1. Y2Ni2Ge [C2/c]: r²SCAN volume-normalized absorption cross section of a small nanosphere in water (400–700 nm) 18 μm²/μm³, volume-normalized absorption cross section of a small nanosphere in water (700–1350 nm) 5.4 μm²/μm³
2. HfTiPd4Al2 [P-6m2]: r²SCAN DOS at E$_F$ 0.67 per eV per atom
3. half-Heusler BiNiDy: r²SCAN root-mean-square displacement of Dy along one axis at 298 K 0.074 Å, root-mean-square displacement of Ni along one axis at 298 K 0.085 Å, root-mean-square displacement of Bi along one axis at 298 K 0.072 Å
4. rhombohedral ZnSiN$_2$ [No. 166], uniaxially strained by +0.8% along [0001]: PET-MAD-S 1.6 (machine-learned potential) energy difference ΔE with respect to the unstrained lattice 0.821 meV per atom, longitudinal stress in uniaxial tension (+) or compression (−) 3.977 GPa
5. stannite-type CdCu$_2$SiTe$_4$, Cu-site Ni: r2SCAN+rVV10 with HSE06 band edges unpaired electron number in the q = +1 state 2, unpaired electron number in the q = 0 state 1, unpaired electron number in the q = -1 state 0.00
6. monoclinic VKRbSe$_2$S [No. 12]: r2SCAN+rVV10 shifted to the HSE06 gap calculated E$_{onset}$ − E$_g$ 0.19 eV, direct absorption edge (α = 10 μm⁻¹) 3.01 eV, coefficient of direct absorption for 589 nm light 0.00 per μm, ideal PCE at 0.5 μm absorber thickness (direct transitions only) 14.6 %
7. CaTeO3 [Pca21]: r2SCAN+rVV10 hole effective mass along [001] 1.8 m0, hole effective mass along the a axis 3.6 m0, hole effective mass along [010] 5.2 m0
8. rhombohedral Co$_2$BiRbCl$_8$ [No. 148]: r2SCAN+U+rVV10 principal EFG component V$_{zz}$ at the Rb site 1.29 ×10²¹ V/m², EFG asymmetry parameter η at the Rb site 0.00, unsigned quadrupole coupling constant (QCC) of Rb 4.15 MHz, highest-frequency Rb NQR line 2.08 MHz, principal EFG component V$_{zz}$ at the Bi site -1.30 ×10²¹ V/m², EFG asymmetry parameter η at the Bi site 0.00
9. orthorhombic ZrCu$_{28}$La$_3$O$_{48}$ [No. 42]: r2SCAN+U G-modulus 95 GPa, Young's modulus (Y) 246 GPa
10. monoclinic W$_2$Sr$_3$O$_9$ [No. 15], missing O atom, 8f site at (0.16, 0.01, 0.41), most favorable growth conditions for the defect: r2SCAN with HSE06 band edges (remark: further charges may be stable) midgap formation energy -1.39 eV
11. rhombohedral ScNi$_2$BiO$_6$ [No. 146]: r2SCAN+U atomic volume 11.4 Å3/atom
12. monoclinic ZnCuY [No. 12]: r²SCAN C$_{46}$ 13.9 GPa